Simulation summary

hybrid DFT (HSE06) gives a Ta-on-Mg antisite in corundum-type Mg4Ta2O9 in P-3c1 (site 4d at 1/3 2/3 0.31) a (3+/2+) thermodynamic transition level above the valence band edge of 4.11 eV, a (3+/2+) thermodynamic transition level below the conduction band edge of 1.93 eV, a (2+/1+) thermodynamic transition level above the valence band edge of 4.21 eV, a (2+/1+) thermodynamic transition level below the conduction band edge of 1.83 eV, a (1+/0) thermodynamic transition level above the valence band edge of 5.01 eV and a donor ionization energy (1+/0) of 1.03 eV.
DD-RSH-CAM gives a Si substitutional on B in Ag3BO3 (silver orthoborate) in R-3c a (1+/1-) thermodynamic transition level above the valence band edge of 2.53 eV and a (1+/1-) thermodynamic transition level below the conduction band edge of 0.40 eV.
r²SCAN with HSE06 band edges gives a Li substitutional on Zn in AgZn3GaS5 in P1 (site 1a at 0.01 0.79 0.41) (remark: further charges may be stable) an acceptor ionization energy (0/1-) of 0.38 eV and a (0/1-) thermodynamic transition level below the conduction band edge of 2.48 eV.
r²SCAN with HSE06 band edges predicts that interstitial H in zircon-type YAsO4 in I41/amd has a (1+/1-) thermodynamic transition level above the valence band edge of 4.11 eV and a (1+/1-) thermodynamic transition level below the conduction band edge of 2.01 eV.
hybrid DFT (HSE06) predicts that a pair made of an O substitutional on N and a vacant N site in wurtzite aluminum nitride in P6_3mc (remark: O_N–v_N(+4) may not be converged) has a (4+/2+) thermodynamic transition level above the valence band edge of 0.47 eV and a (4+/2+) thermodynamic transition level below the conduction band edge of 5.13 eV.
hybrid DFT (HSE06) predicts that a vacant Se site in HgZn3Se4 in Pmn2_1 (site 2a at 0 0.16 0.4) (remark: further charges may be stable) has a (2+/0) thermodynamic transition level above the valence band edge of 0.75 eV and a (2+/0) thermodynamic transition level below the conduction band edge of 0.94 eV.
hybrid DFT (HSE06) gives B on Si's site in open-framework Si (Si24) in Cmcm (site 8f at 0 0.03 0.09) an acceptor ionization energy (0/1-) of 0.03 eV and a (0/1-) thermodynamic transition level below the conduction band edge of 1.00 eV. Experimentally, Si (Fd-3m) has a defect level above the valence band of 0.044 eV (for B, acceptor, substitutional). Experimentally, Si (diamond, Fd-3m) has a defect level above the valence band of 0.045 eV (for B, acceptor).
DD-RSH-CAM predicts that a Si substitutional on Ga in delafossite copper gallium oxide (remark: further charges may be stable) has a (1+/0) thermodynamic transition level above the valence band edge of 3.10 eV and a donor ionization energy (1+/0) of 0.07 eV.
r²SCAN with HSE06 band edges gives a Fe substitutional on Sn in Cu6SnWSe8 in F-43m (remark: further charges may be stable) an acceptor ionization energy (0/1-) of 0.25 eV and a (0/1-) thermodynamic transition level below the conduction band edge of 0.80 eV.
hybrid DFT (HSE06) gives an O interstitial in orthorhombic bismuth triborate a (2+/0) thermodynamic transition level above the valence band edge of 1.50 eV, a (2+/0) thermodynamic transition level below the conduction band edge of 3.87 eV, an acceptor ionization energy (0/1-) of 3.53 eV, a (0/1-) thermodynamic transition level below the conduction band edge of 1.84 eV, a (1-/2-) thermodynamic transition level above the valence band edge of 3.64 eV and a (1-/2-) thermodynamic transition level below the conduction band edge of 1.73 eV.
r²SCAN with HSE06 band edges predicts that a Si substitutional on As in BeAs2 in C2/c (site 8f at 0.24 0.31 0.25) has an acceptor ionization energy (0/1-) of 0.03 eV and a (0/1-) thermodynamic transition level below the conduction band edge of 0.98 eV.
hybrid DFT (HSE06) predicts that an interstitial H atom in a-Si4N2O5 (mean over sites) (remark: this method failed its lab check in oxides; a learned potential made the glass; HSE06 spreads holes too much in silica) has a (1+/1-) thermodynamic transition level above the valence band edge of 2.98 eV and a (1+/1-) thermodynamic transition level below the conduction band edge of 2.47 eV.
r²SCAN with HSE06 band edges predicts that a C substitutional on N in Ca3AlN3 in P2_1/c (site 4e at 0.26 0.62 0.53) has a (1+/0) thermodynamic transition level above the valence band edge of 0.92 eV, a donor ionization energy (1+/0) of 2.72 eV, an acceptor ionization energy (0/1-) of 1.71 eV and a (0/1-) thermodynamic transition level below the conduction band edge of 1.93 eV.
hybrid DFT (HSE06) gives interstitial H in Sr2NdTaO6 in P21/c (remark: 4f levels left out) a (1+/1-) thermodynamic transition level above the valence band edge of 4.12 eV and a (1+/1-) thermodynamic transition level below the conduction band edge of 1.15 eV.
r²SCAN with HSE06 band edges gives a Hf-on-Si antisite in SrHfSi3O9 in P-6c2 a (1+/0) thermodynamic transition level above the valence band edge of 1.00 eV, a donor ionization energy (1+/0) of 5.55 eV, an acceptor ionization energy (0/1-) of 6.19 eV, a (1-/2-) thermodynamic transition level above the valence band edge of 6.20 eV and a (1-/2-) thermodynamic transition level below the conduction band edge of 0.34 eV.
r²SCAN with HSE06 band edges predicts that a N substitutional on S in Cu2HgGeSe2S2 in C2 has an acceptor ionization energy (0/1-) of 0.02 eV and a (0/1-) thermodynamic transition level below the conduction band edge of 0.74 eV.
hybrid DFT (HSE06) gives a Bi interstitial in BiScO4 in Cmmm (remark: further charges may be stable) a (5+/3+) thermodynamic transition level above the valence band edge of 0.80 eV, a (5+/3+) thermodynamic transition level below the conduction band edge of 0.94 eV, a (3+/2+) thermodynamic transition level above the valence band edge of 1.64 eV, a (3+/2+) thermodynamic transition level below the conduction band edge of 0.11 eV, a (2+/1+) thermodynamic transition level above the valence band edge of 1.70 eV and a (2+/1+) thermodynamic transition level below the conduction band edge of 0.05 eV.
hybrid DFT (HSE06) gives a vacant Se site in BaSe3 (barium triselenide) in P-42_1m (site 4e at 0.19 0.69 0.48) (remark: further charges may be stable) a (1+/0) thermodynamic transition level above the valence band edge of 0.21 eV and a donor ionization energy (1+/0) of 1.70 eV.
r²SCAN with HSE06 band edges gives a F interstitial in PbFCl-type strontium fluorochloride (remark: further charges may be stable) a (1+/0) thermodynamic transition level above the valence band edge of 1.83 eV, a donor ionization energy (1+/0) of 5.54 eV, an acceptor ionization energy (0/1-) of 1.99 eV and a (0/1-) thermodynamic transition level below the conduction band edge of 5.38 eV.
r²SCAN with HSE06 band edges predicts that Sb on Ge's site in BaGe4O9 in P321 (site 6g at 0.15 0.66 0.59) (remark: The perfect crystal gains by a distortion that a defect or a carrier set off in another calculation, so it is probably unstable at 0 K, and these numbers are for the undistorted form) has a (1+/1-) thermodynamic transition level above the valence band edge of 3.74 eV and a (1+/1-) thermodynamic transition level below the conduction band edge of 1.46 eV.
r²SCAN with HSE06 band edges gives a Cd substitutional on Rb in Rb3PdH5 in P4/mbm (site 4h at 0.18 0.68 0.5) a (1+/1-) thermodynamic transition level above the valence band edge of 2.48 eV and a (1+/1-) thermodynamic transition level below the conduction band edge of 1.32 eV.
hybrid DFT (HSE06) gives a pair made of a Hf substitutional on Si and a Mg substitutional on Si in low quartz (silica) (remark: the host may rearrange around Hf_Si–Mg_Si(0)) an acceptor ionization energy (0/1-) of 3.57 eV and a (0/1-) thermodynamic transition level below the conduction band edge of 4.21 eV.
hybrid DFT (HSE06) gives Se vacancy in InSiSe3 in P-31m a (2+/1+) thermodynamic transition level above the valence band edge of 0.45 eV, a (2+/1+) thermodynamic transition level below the conduction band edge of 1.18 eV, a (1+/0) thermodynamic transition level above the valence band edge of 0.73 eV and a donor ionization energy (1+/0) of 0.90 eV.
r²SCAN with HSE06 band edges predicts that an interstitial Fe atom in Si2(CN2)N2 in Aea2 has a (2+/1+) thermodynamic transition level above the valence band edge of 1.89 eV, a (2+/1+) thermodynamic transition level below the conduction band edge of 3.89 eV, a (1+/0) thermodynamic transition level above the valence band edge of 3.09 eV, a donor ionization energy (1+/0) of 2.68 eV, an acceptor ionization energy (0/1-) of 3.54 eV and a (0/1-) thermodynamic transition level below the conduction band edge of 2.23 eV.